MgZn2O3 (I-4m2), +1.5% [001] uniaxial strain by PBEsol -> conduction-band effective mass 0.22 m₀
In2GaP3 (I-4m2) by PET-OMAD-S (machine-learned potential) (remark: without LO-TO splitting) -> top zone-centre optical mode 336 cm-1